Computed values

Rb3In3RuO8 (R-3m) was studied in DFT (r2SCAN), where its electron band mass equals 7.40 m_0.
CaFe4(PO4)4 (P-1, triclinic) was studied in r2SCAN+U shifted to the HSE06 gap, where its calculated offset of the absorption onset above the band gap equals 0.54 eV, its direct-transition absorption onset at α = 10 × 10⁴ cm⁻¹ equals 3.58 eV, its absorption coefficient at 589 nm from direct transitions equals 0.42 per μm and its ideal PCE at 0.5 μm absorber thickness (direct transitions only) equals 9.7 %.
Within DFT (r2SCAN), Zr2Pt2GaBi (I-42d) is found to have a phonon contribution to the Helmholtz free energy (T = 50 K) of 26 meV/atom, a phonon contribution to the Helmholtz free energy (T = 100 K) of 22 meV/atom, a phonon contribution to the Helmholtz free energy (T = 200 K) of 0.0 meV/atom, a phonon contribution to the Helmholtz free energy (T = 298 K) of -33 meV/atom, a phonon contribution to the Helmholtz free energy (T = 600 K) of -177 meV/atom and a phonon contribution to the Helmholtz free energy (T = 1000 K) of -427 meV/atom.
EuMgRh (P-62m) was studied in DFT (r2SCAN), where its bare plasma frequency ω_pl equals 2.22 eV, its rms band velocity at the Fermi level equals 2.02 ×10⁵ m/s, its ρ_0 × λ equals 24.5 ×10⁻¹⁶ Ω m², its ω_p,min equals 2.11 eV, its max. plasma freq. equals 2.41 eV and its ρ × λ (best axis) equals 20.7 ×10⁻¹⁶ Ω m².
Within r2SCAN with HSE06 band edges, Al on Si's site in Sr8PtSi2O14 (C2) (in the growth that favours it most) (remark: further charges may be stable) is found to have a formation energy at the VBM for charge state -1 of 1.19 eV.
Within r2SCAN+rVV10 shifted to the HSE06 gap, CsZn5Cl11 (C2/m, monoclinic) is found to have a direct-transition absorption onset at α = 1 × 10⁴ cm⁻¹ of 5.61 eV, a calculated offset of the absorption onset above the band gap of 0.31 eV, a direct-transition absorption onset at α = 10 × 10⁴ cm⁻¹ of 6.23 eV, an absorption coefficient at 589 nm from direct transitions of 0.00 per μm and an ideal PCE at 0.5 μm absorber thickness (direct transitions only) of 0.0 %.
Ti2In (P6_3/mmc, hexagonal) was studied in DFT-LDA, where its calculated band gap E_g equals 0.00 eV.
Zr4GaSi (P4/mcc) was studied in DFT (r2SCAN), where its bare plasma frequency ω_pl equals 3.56 eV, its rms band velocity at the Fermi level equals 3.63 ×10⁵ m/s, its ρ_0 × λ equals 14.9 ×10⁻¹⁶ Ω m², its ω_p,min equals 3.23 eV, its max. plasma freq. equals 4.13 eV and its ρ × λ (best axis) equals 12.1 ×10⁻¹⁶ Ω m².
BePH3 (C2, monoclinic) was studied in r2SCAN+rVV10, where its calculated smallest valence-to-conduction band separation at the same k-point equals 4.05 eV.
Within DFT (r2SCAN), PaPu2ZrN4 (P2/m, monoclinic) is found to have a distance between the nearest zirconium and nitrogen atoms of 2.27 Å, a distance between the nearest protactinium and nitrogen atoms of 2.36 Å and a distance between the nearest plutonium and nitrogen atoms of 2.50 Å.
Within r2SCAN+rVV10, Ba3Au2As4 (C2/m) is found to have a bare plasma frequency ω_pl of 1.57 eV, an rms band velocity at the Fermi level of 5.42 ×10⁵ m/s, a ρ_0 × λ of 121 ×10⁻¹⁶ Ω m², an ω_p,min of 0.46 eV, a max. plasma freq. of 2.03 eV and a ρ × λ (best axis) of 75.1 ×10⁻¹⁶ Ω m².
Within r2SCAN+rVV10, C15H12Br2N2O3 (Cc, monoclinic) is found to have a m_h* along b of 10 m_0, a hole effective mass along a direction 21° from [101] of 11 m_0 and a hole effective mass along a direction 19° from [10−1] of 23 m_0.
MgVO3 (Cmcm, orthorhombic) (under biaxial strain of +1.6% in the (100) plane, other dimensions fixed) was studied in PET-OMat-S (machine-learned potential), where its lowest optical-branch frequency at the BZ center (negative for an imaginary mode) equals 106.8 cm-1.
Within MACE-MPA-0 (machine-learned potential), HfTiN2O (I4mm, tetragonal) is found to have a lowest optical-branch frequency at the BZ center (negative for an imaginary mode) of 153.8 cm-1.
V2Mo4Ga3C3 (C2/c, monoclinic) was studied in DFT (r2SCAN), where its average QTAIM atomic volume of V equals 9.3 Å^3, its average QTAIM atomic volume of Mo equals 13.9 Å^3, its average QTAIM atomic volume of Ga equals 16.6 Å^3 and its average QTAIM atomic volume of C equals 9.6 Å^3.
Within SevenNet-l3i5 (machine-learned potential), BaPtAs2 (Cmcm) is found to have a lowest optical-branch frequency at the BZ center (negative for an imaginary mode) of 50.15 cm-1.